Computed values

AlGaN₂ (space group P3m1) by PET-OMat-S (machine-learned potential) => unit-cell volume (4 atoms) 44.74 Å³
silver yttrium double molybdate (space group P-3m1) by PET-MAD-S 1.6+D3(BJ) (machine-learned potential) => cell volume 199.0 Å³, number of formula units Z 1
CaYIr (space group F-43m) by GGA-PBEsol => volume of the conventional unit cell 303.9 Å³, number of atoms in the cell 12
TiGeO₄ (space group P2₁/c) by rev-vdW-DF2 => unit-cell volume (Z = 2) 122.7 Å³
Li₃Fe₆O₁₀ (space group P1) by r2SCAN+U => volume of the unit cell 187.2 Å³, number of atoms in the cell 19, volume per atom 9.850 Å³
CsKLiSb (space group P2₁/m) by r²SCAN => volume of the unit cell 309.7 Å³, number of formula units Z 2
Rb₂Fe₂O₃Se (space group R32) by r²SCAN => unit cell volume (hexagonal axes, 24 atoms) 510.7 Å³
Cs₂PdICl₃ (space group Amm2) by r2SCAN+rVV10 => unit cell volume 532.1 Å³, number of atoms in the cell 14
In₂Al₃As₄P (space group R3m) by GGA-PBEsol => conventional cell volume (hexagonal axes) 730.0 Å³, number of formula units Z 3
LiSrCu₂F₇ (space group P1) by r²SCAN => volume of the unit cell (22 atoms) 277.6 Å³, volume per atom 12.62 Å³
GaAl₂PAs₂ (space group P3m1) by PET-OMat-S (machine-learned potential) => conventional cell volume 136.0 Å³, number of formula units Z 1
HfIrRh₂ (space group P4/mmm) by PET-OMAD-S (machine-learned potential) => cell volume 59.42 Å³, number of atoms in the cell 4, volume per atom 14.85 Å³
MgHg₂Cd₈TcS₁₂ (space group P1) by HSEsol => volume of the unit cell 585.4 Å³, number of formula units Z 1, volume per atom 24.39 Å³
NiTaO₃ (space group P-1) by r2SCAN+U => unit cell volume 123.6 Å³, number of atoms in the cell 10
NaLuO₂ (space group R-3m) by r²SCAN => conventional cell volume (hexagonal axes) 156.6 Å³, number of atoms in the cell 12
La₄CuAg₅ (space group Amm2) by PET-MAD-S 1.6 (machine-learned potential) => cell volume V (20 atoms) 511.3 Å³, volume per atom 25.57 Å³
Mg₂HgZnSe₄ (space group I-42m) by PET-OMat-S+D3(BJ) (machine-learned potential) => cell volume 413.4 Å³, number of formula units Z 2, volume per atom 25.84 Å³
Tl₂MoF₅ (space group Pnma) by r2SCAN+U => volume of the conventional unit cell 565.1 Å³, number of formula units Z 4
h-lutetium manganite (space group P6₃cm) by r2SCAN+U => unit cell volume (30 atoms) 358.8 Å³, volume per atom 11.96 Å³
CaPdAl2 (space group Cmcm) by r²SCAN => unit cell volume (16 atoms) 319.5 Å³
GeNb₂O₆ (space group R3m) by r²SCAN => volume of the unit cell (hexagonal axes, Z = 9) 1101 Å³, volume per atom 13.59 Å³
ScAlN₂ (space group P-4m2) by MACE-MPA-0 (machine-learned potential) => unit cell volume (4 atoms) 50.05 Å³
ThSnSe3 (space group P21/m) by MS1 => unit-cell volume (10 atoms) 283.3 Å³
Pb₃Hg₂S₃Se₂ (space group R3m) by GGA-PBE => cell volume V (hexagonal axes, Z = 3) 774.6 Å³
δ-tungsten mononitride by GGA-PBE => cell volume 20.75 Å³, number of atoms in the cell 2
RuPd4IrSi3 (space group Amm2) by r²SCAN => unit cell volume 254.4 Å³, number of atoms in the cell 18
Pt4AgTiCu4 (space group Pmmm) by HSE => unit cell volume (Z = 1) 141.4 Å³
C₂₂H₃₂F₁₂N₈P₂Pd (space group P-1) by r2SCAN+rVV10 => conventional cell volume 692.2 Å³, number of atoms in the cell 77
hexagonal zinc monoselenide by r2SCAN+D4 => volume of the unit cell (Z = 2) 89.99 Å³
T2-MgAl₂C₂ (space group P-3m1) by r²SCAN => volume of the conventional unit cell (5 atoms) 57.00 Å³, volume per atom 11.40 Å³
Ta₄W (space group R-3m) by EAM (force field) => cell volume V (hexagonal axes) 262.7 Å³, number of formula units Z 3
Zr2GaSi3 (space group Amm2) by r²SCAN => cell volume V 204.5 Å³, number of atoms in the cell 12, volume per atom 17.04 Å³